Simulation summary

compound; symmetry; system; theory; thermopower S with 1e+18 carriers/cm³ at room temperature [μV K⁻¹]; thermopower S with 1e+19 carriers/cm³ at room temperature [μV K⁻¹]; thermopower S with 1e+20 carriers/cm³ at room temperature [μV K⁻¹]; thermopower S with 1e+21 carriers/cm³ at room temperature [μV K⁻¹]
orthorhombic AlPS4; P222, no. 16; free holes; HSE06 with spin–orbit coupling; 564; 368; 183; 54